DFT results

Task: estimate the r2SCAN meta-GGA result for Rb₂BaHgF₈ [P2/m].
Answer: electron effective mass mn* (density of states) 13 m₀, effective density of states for electrons at room temperature 1.2e+21 per cm³, spacing of the two lowest conduction bands in the spin channel of the CBM 0.33 eV, absolute energy difference between the majority- and minority-spin conduction band edges 4.65 eV, hole mass 11 m₀ and mdh* 16 m₀

Q: What does r2SCAN meta-GGA give for DyAgSe₂ [P2₁2₁2₁]?
A: The electron effective mass mn* (density of states) is 1.6 m₀, the effective density of states for electrons at room temperature is 5e+19 per cm³, the energy of the next conduction band above the lowest one is 0.00 eV, the hole mass is 0.60 m₀, the mdh* is 0.60 m₀ and the valence-band effective DOS at room temperature is 1.2e+19 per cm³.

Q: What does r2SCAN meta-GGA give for SrHgZnF6 [P-31c]?
A: The electron effective mass mn* (density of states) is 0.67 m₀, the effective density of states for electrons at room temperature is 1.4e+19 per cm³, the energy of the next conduction band above the lowest one is 0.66 eV, the hole mass is 7.4 m₀, the mdh* is 10 m₀ and the valence-band effective DOS at room temperature is 8.5e+20 per cm³.

Task: estimate the r2SCAN+rVV10 result for KScIn₂Br₆ [R3̄].
Answer: electron effective mass mn* (density of states) 6.7 m₀, effective density of states for electrons at room temperature 4.4e+20 per cm³, energy of the next conduction band above the lowest one 0.00 eV, hole mass 3.2 m₀, mdh* 3.4 m₀ and valence-band effective DOS at room temperature 1.6e+20 per cm³

Task: estimate the r2SCAN+rVV10 result for TlBi₂Cl₇ [P1̄].
Answer: electron effective mass mn* (density of states) 2.3 m₀, effective density of states for electrons at room temperature 8.5e+19 per cm³, energy of the next conduction band above the lowest one 0.31 eV, hole mass 1.9 m₀, mdh* 2.8 m₀ and valence-band effective DOS at room temperature 1.2e+20 per cm³

Task: estimate the r2SCAN meta-GGA result for Li₂BiPuO₆ [R3̄].
Answer: electron effective mass mn* (density of states) 2.3 m₀, effective density of states for electrons at room temperature 8.7e+19 per cm³, spacing of the two lowest conduction bands in the spin channel of the CBM 0.11 eV, hole mass 3.0 m₀, mdh* 15 m₀ and valence-band effective DOS at room temperature 1.5e+21 per cm³

Q: What does r2SCAN meta-GGA give for K2Ga2O(BO3)2 [P321]?
A: The electron effective mass mn* (density of states) is 0.52 m₀, the effective density of states for electrons at room temperature is 9.4e+18 per cm³, the energy of the next conduction band above the lowest one is 2.00 eV, the hole mass is 5.7 m₀, the mdh* is 7.9 m₀ and the valence-band effective DOS at room temperature is 5.6e+20 per cm³.

Q: What does r2SCAN meta-GGA give for In₃AsO₇ [C222₁]?
A: The electron effective mass mn* (density of states) is 0.21 m₀, the effective density of states for electrons at room temperature is 2.4e+18 per cm³, the energy of the next conduction band above the lowest one is 3.13 eV, the hole mass is 1.5 m₀, the mdh* is 1.9 m₀ and the valence-band effective DOS at room temperature is 6.3e+19 per cm³.

Q: What does r2SCAN+rVV10 give for GaNH2 [P3m1]?
A: The electron effective mass mn* (density of states) is 0.31 m₀, the effective density of states for electrons at room temperature is 4.3e+18 per cm³, the energy of the next conduction band above the lowest one is 4.85 eV, the hole mass is 1.2 m₀, the mdh* is 5.1 m₀ and the valence-band effective DOS at room temperature is 2.9e+20 per cm³.

Task: estimate the r2SCAN+rVV10 result for Rb₂NdPuTe₄ [P2/m].
Answer: electron effective mass mn* (density of states) 12 m₀, effective density of states for electrons at room temperature 1.1e+21 per cm³, spacing of the two lowest conduction bands in the spin channel of the CBM 0.00 eV, hole mass 1.9 m₀, mdh* 1.8 m₀ and valence-band effective DOS at room temperature 5.8e+19 per cm³

Task: estimate the r2SCAN+U+rVV10 result for Cs₂CrCl₅ [P4/mmm].
Answer: electron effective mass mn* (density of states) 5.3 m₀, effective density of states for electrons at room temperature 3.1e+20 per cm³, spacing of the two lowest conduction bands in the spin channel of the CBM 1.04 eV, hole mass 2.9 m₀, mdh* 4.3 m₀ and valence-band effective DOS at room temperature 2.3e+20 per cm³

Task: estimate the r2SCAN+rVV10 result for C₁₃H₁₃NO₃S [P1̄].
Answer: electron effective mass mn* (density of states) 6.1 m₀, effective density of states for electrons at room temperature 3.7e+20 per cm³, energy of the next conduction band above the lowest one 0.03 eV, hole mass 11 m₀, mdh* 10 m₀ and valence-band effective DOS at room temperature 8.1e+20 per cm³

Task: estimate the r2SCAN+rVV10 result for C₂₇H₃₄N₆RuSi₃ [R3].
Answer: electron effective mass mn* (density of states) 19 m₀, effective density of states for electrons at room temperature 2.1e+21 per cm³, energy of the next conduction band above the lowest one 0.00 eV, mdh* 16 m₀, valence-band effective DOS at room temperature 1.6e+21 per cm³ and VB1–VB2 splitting 0.00 eV

Q: What does r2SCAN meta-GGA give for Y₂MgPtO₆ [P2₁/c]?
A: The electron effective mass mn* (density of states) is 4.8 m₀, the effective density of states for electrons at room temperature is 2.6e+20 per cm³, the energy of the next conduction band above the lowest one is 0.00 eV, the hole mass is 2.2 m₀, the mdh* is 4.0 m₀ and the valence-band effective DOS at room temperature is 2e+20 per cm³.

Task: estimate the r2SCAN meta-GGA result for TlBiW2O8 [C2/c].
Answer: electron effective mass mn* (density of states) 1.9 m₀, effective density of states for electrons at room temperature 6.4e+19 per cm³, energy of the next conduction band above the lowest one 0.23 eV, hole mass 1.4 m₀, mdh* 2.6 m₀ and valence-band effective DOS at room temperature 1.1e+20 per cm³

Task: estimate the r2SCAN+rVV10 result for Rb2Ag2PdCl6 [C2/m].
Answer: electron effective mass mn* (density of states) 7.1 m₀, effective density of states for electrons at room temperature 4.7e+20 per cm³, energy of the next conduction band above the lowest one 2.36 eV, hole mass 2.7 m₀, mdh* 3.4 m₀ and valence-band effective DOS at room temperature 1.6e+20 per cm³

Q: What does r2SCAN meta-GGA give for PaOS [P4/nmm]?
A: The electron effective mass mn* (density of states) is 11 m₀, the effective density of states for electrons at room temperature is 9.2e+20 per cm³, the spacing of the two lowest conduction bands in the spin channel of the CBM is 0.00 eV, the hole mass is 4.1 m₀, the mdh* is 9.8 m₀ and the valence-band effective DOS at room temperature is 7.7e+20 per cm³.

Task: estimate the r2SCAN+rVV10 result for C₁₂H₈Cl₆O₂ [P1̄].
Answer: electron effective mass mn* (density of states) 7.9 m₀, effective density of states for electrons at room temperature 5.5e+20 per cm³, energy of the next conduction band above the lowest one 0.31 eV, hole mass 15 m₀, mdh* 11 m₀ and valence-band effective DOS at room temperature 9e+20 per cm³

Q: What does r2SCAN meta-GGA give for K3LaNd2O6 [C2/m]?
A: The electron effective mass mn* (density of states) is 1.5 m₀, the effective density of states for electrons at room temperature is 4.5e+19 per cm³, the energy of the next conduction band above the lowest one is 0.36 eV, the hole mass is 3.3 m₀, the mdh* is 4.7 m₀ and the valence-band effective DOS at room temperature is 2.6e+20 per cm³.

Task: estimate the r2SCAN meta-GGA result for LaAgO₂ [P6₃/mmc].
Answer: electron effective mass mn* (density of states) 0.82 m₀, effective density of states for electrons at room temperature 1.9e+19 per cm³, energy of the next conduction band above the lowest one 0.59 eV, hole mass 3.8 m₀, mdh* 19 m₀ and valence-band effective DOS at room temperature 2e+21 per cm³

Q: What does r2SCAN+U+rVV10 give for Sn2VBr6 [P21/c]?
A: The electron effective mass mn* (density of states) is 1.5 m₀, the effective density of states for electrons at room temperature is 4.5e+19 per cm³, the spacing of the two lowest conduction bands in the spin channel of the CBM is 0.00 eV, the absolute energy difference between the majority- and minority-spin conduction band edges is 0.06 eV, the hole mass is 8.7 m₀ and the mdh* is 11 m₀.

Task: estimate the r2SCAN+U+rVV10 result for Rb₂MoI₂Cl₄ [I4/mmm].
Answer: electron effective mass mn* (density of states) 3.7 m₀, effective density of states for electrons at room temperature 1.8e+20 per cm³, spacing of the two lowest conduction bands in the spin channel of the CBM 1.12 eV, hole mass 2.2 m₀, mdh* 3.8 m₀ and valence-band effective DOS at room temperature 1.9e+20 per cm³

Q: What does r2SCAN+rVV10 give for KPbBiSe₃ [P2₁/m]?
A: The electron effective mass mn* (density of states) is 0.44 m₀, the effective density of states for electrons at room temperature is 7.2e+18 per cm³, the energy of the next conduction band above the lowest one is 0.66 eV, the hole mass is 1.0 m₀, the mdh* is 1.5 m₀ and the valence-band effective DOS at room temperature is 4.4e+19 per cm³.

Q: What does r2SCAN meta-GGA give for half-Heusler HfRhAs [F-43m]?
A: The electron effective mass mn* (density of states) is 0.26 m₀, the effective density of states for electrons at room temperature is 3.2e+18 per cm³, the energy of the next conduction band above the lowest one is 1.44 eV, the hole mass is 0.40 m₀, the mdh* is 1.3 m₀ and the valence-band effective DOS at room temperature is 3.9e+19 per cm³.

Task: estimate the r2SCAN+U+rVV10 result for CsMnScCl₆ [P312].
Answer: electron effective mass mn* (density of states) 6.8 m₀, effective density of states for electrons at room temperature 4.4e+20 per cm³, spacing of the two lowest conduction bands in the spin channel of the CBM 0.02 eV, absolute energy difference between the majority- and minority-spin conduction band edges 0.05 eV, hole mass 11 m₀ and mdh* 10 m₀

Task: estimate the r2SCAN+rVV10 result for NaInThBr₆ [P3̄1c].
Answer: electron effective mass mn* (density of states) 32 m₀, effective density of states for electrons at room temperature 4.5e+21 per cm³, energy of the next conduction band above the lowest one 0.00 eV, hole mass 0.80 m₀, mdh* 0.76 m₀ and valence-band effective DOS at room temperature 1.7e+19 per cm³

Task: estimate the r2SCAN+rVV10 result for C₇H₇CuINO [P2₁2₁2₁].
Answer: electron effective mass mn* (density of states) 6.9 m₀, effective density of states for electrons at room temperature 4.5e+20 per cm³, energy of the next conduction band above the lowest one 0.00 eV, hole mass 1.2 m₀, mdh* 3.6 m₀ and valence-band effective DOS at room temperature 1.7e+20 per cm³

Task: estimate the r2SCAN+U result for GaCrSbO6 [P42nm].
Answer: electron effective mass mn* (density of states) 9.4 m₀, effective density of states for electrons at room temperature 7.3e+20 per cm³, spacing of the two lowest conduction bands in the spin channel of the CBM 0.00 eV, hole mass 7.6 m₀, mdh* 5.1 m₀ and valence-band effective DOS at room temperature 2.9e+20 per cm³

Task: estimate the r2SCAN meta-GGA result for Li6PuO6 [R-3m].
Answer: electron effective mass mn* (density of states) 50 m₀, effective density of states for electrons at room temperature 8.8e+21 per cm³, spacing of the two lowest conduction bands in the spin channel of the CBM 0.00 eV, mdh* 24 m₀, valence-band effective DOS at room temperature 2.9e+21 per cm³ and valence-band separation Ev1 − Ev2 within the VBM spin channel 0.88 eV

Task: estimate the r2SCAN+rVV10 result for C9H13NO4 [P21].
Answer: electron effective mass mn* (density of states) 5.4 m₀, effective density of states for electrons at room temperature 3.2e+20 per cm³, energy of the next conduction band above the lowest one 0.00 eV, hole mass 22 m₀, mdh* 12 m₀ and valence-band effective DOS at room temperature 1e+21 per cm³

Q: What does r2SCAN+U give for CoHfF₆ [R3̄]?
A: The electron effective mass mn* (density of states) is 23 m₀, the effective density of states for electrons at room temperature is 2.8e+21 per cm³, the spacing of the two lowest conduction bands in the spin channel of the CBM is 1.04 eV, the mdh* is 30 m₀, the valence-band effective DOS at room temperature is 4.1e+21 per cm³ and the valence-band separation Ev1 − Ev2 within the VBM spin channel is 0.00 eV.

Task: estimate the r2SCAN meta-GGA result for Sr3WN4 [C2/c].
Answer: electron effective mass mn* (density of states) 0.89 m₀, effective density of states for electrons at room temperature 2.1e+19 per cm³, energy of the next conduction band above the lowest one 0.44 eV, hole mass 13 m₀, mdh* 11 m₀ and valence-band effective DOS at room temperature 9.1e+20 per cm³